r2SCAN+SOC predicts that holes in SrPtGe (P213) (remark: The undoped crystal's own electrons and holes change the coefficient by 10 μV/K or more up to 10²¹ per cm³ at 300 K, up to 10²¹ at 600 K and up to 10²¹ at 900 K, and the second set's often at heavier doping and lower temperature too. Those values hang on the overlap, and on giving electrons and holes the same relaxation time. HSE06 gives these bands no gap) has a 300 K Seebeck coefficient when doped to 1e+18 carriers per cubic centimeter of 7 μV/K, a 300 K Seebeck coefficient when doped to 1e+19 carriers per cubic centimeter of 7 μV/K, a 300 K Seebeck coefficient when doped to 1e+20 carriers per cubic centimeter of 7 μV/K and a 300 K Seebeck coefficient when doped to 1e+21 carriers per cubic centimeter of 7 μV/K.
r2SCAN+SOC predicts that holes in the valence band of β-stannous fluoride (P2$_1$2$_1$2$_1$, orthorhombic) has a 300 K Seebeck coefficient when doped to 1e+18 carriers per cubic centimeter of 546 μV/K, a 300 K Seebeck coefficient when doped to 1e+19 carriers per cubic centimeter of 349 μV/K, a 300 K Seebeck coefficient when doped to 1e+20 carriers per cubic centimeter of 165 μV/K and a 300 K Seebeck coefficient when doped to 1e+21 carriers per cubic centimeter of 51 μV/K.
r2SCAN+SOC predicts that electrons in In2Te2S (C2/m) has a 300 K Seebeck coefficient when doped to 1e+18 carriers per cubic centimeter of -446 μV/K, a 300 K Seebeck coefficient when doped to 1e+19 carriers per cubic centimeter of -254 μV/K, a 300 K Seebeck coefficient when doped to 1e+20 carriers per cubic centimeter of -108 μV/K and a 300 K Seebeck coefficient when doped to 1e+21 carriers per cubic centimeter of -42 μV/K.
HSE06+SOC gives electrons in Bi2Se3 (P21/m) a 300 K Seebeck coefficient when doped to 1e+18 carriers per cubic centimeter of -300 μV/K, a 300 K Seebeck coefficient when doped to 1e+19 carriers per cubic centimeter of -152 μV/K and a 300 K Seebeck coefficient when doped to 1e+20 carriers per cubic centimeter of -94 μV/K.
r2SCAN+SOC gives electrons in the conduction band of AlPSi (P3m1, trigonal) a 300 K Seebeck coefficient when doped to 1e+18 carriers per cubic centimeter of -497 μV/K, a 300 K Seebeck coefficient when doped to 1e+19 carriers per cubic centimeter of -301 μV/K, a 300 K Seebeck coefficient when doped to 1e+20 carriers per cubic centimeter of -126 μV/K and a 300 K Seebeck coefficient when doped to 1e+21 carriers per cubic centimeter of -41 μV/K.
HSE06+SOC predicts that holes in the valence band of dibarium trisilicate (P2$_1$/c, monoclinic) (remark: The holes are so heavy that they may hop rather than move in bands, which the calculation assumes) has a 300 K Seebeck coefficient when doped to 1e+18 carriers per cubic centimeter of 725 μV/K, a 300 K Seebeck coefficient when doped to 1e+19 carriers per cubic centimeter of 526 μV/K, a 300 K Seebeck coefficient when doped to 1e+20 carriers per cubic centimeter of 328 μV/K and a 300 K Seebeck coefficient when doped to 1e+21 carriers per cubic centimeter of 125 μV/K.
HSE06+SOC predicts that electrons in the conduction band of Bi$_3$STe$_2$ (P-3m1, trigonal) has a 300 K Seebeck coefficient when doped to 1e+20 carriers per cubic centimeter of -138 μV/K.
r2SCAN+SOC predicts that electrons in the conduction band of ordered GaSb$_{0.5}$As$_{0.5}$ (I-42d, tetragonal) (remark: The undoped crystal's own electrons and holes change the coefficient by 10 μV/K or more up to 10¹⁸ per cm³ at 900 K, and the second set's often at heavier doping and lower temperature too. Those values hang on the gap, and on giving electrons and holes the same relaxation time. r2SCAN usually makes a gap too narrow. HSE06 gives these bands a gap of 0.97 eV) has a 300 K Seebeck coefficient when doped to 1e+18 carriers per cubic centimeter of -117 μV/K, a 300 K Seebeck coefficient when doped to 1e+19 carriers per cubic centimeter of -102 μV/K and a 300 K Seebeck coefficient when doped to 1e+20 carriers per cubic centimeter of -81 μV/K.
r2SCAN+SOC predicts that holes in NdB3O6 (C2/c) has a 300 K Seebeck coefficient when doped to 1e+18 carriers per cubic centimeter of 668 μV/K, a 300 K Seebeck coefficient when doped to 1e+19 carriers per cubic centimeter of 470 μV/K, a 300 K Seebeck coefficient when doped to 1e+20 carriers per cubic centimeter of 276 μV/K and a 300 K Seebeck coefficient when doped to 1e+21 carriers per cubic centimeter of 110 μV/K.
r2SCAN+SOC gives electrons in the conduction band of Ca$_2$LaN$_4$Ta (Pmn2$_1$, orthorhombic) a 300 K Seebeck coefficient when doped to 1e+18 carriers per cubic centimeter of -522 μV/K, a 300 K Seebeck coefficient when doped to 1e+19 carriers per cubic centimeter of -325 μV/K, a 300 K Seebeck coefficient when doped to 1e+20 carriers per cubic centimeter of -144 μV/K and a 300 K Seebeck coefficient when doped to 1e+21 carriers per cubic centimeter of -44 μV/K.
HSE06+SOC gives electrons in clinopyroxene MgGeO3 (C2/c) a 300 K Seebeck coefficient when doped to 1e+18 carriers per cubic centimeter of -368 μV/K, a 300 K Seebeck coefficient when doped to 1e+19 carriers per cubic centimeter of -181 μV/K and a 300 K Seebeck coefficient when doped to 1e+20 carriers per cubic centimeter of -53 μV/K.
HSE06+SOC predicts that holes in the valence band of cesium silver antimony chloride double perovskite has a 300 K Seebeck coefficient when doped to 1e+18 carriers per cubic centimeter of 509 μV/K, a 300 K Seebeck coefficient when doped to 1e+19 carriers per cubic centimeter of 314 μV/K, a 300 K Seebeck coefficient when doped to 1e+20 carriers per cubic centimeter of 142 μV/K and a 300 K Seebeck coefficient when doped to 1e+21 carriers per cubic centimeter of 30 μV/K.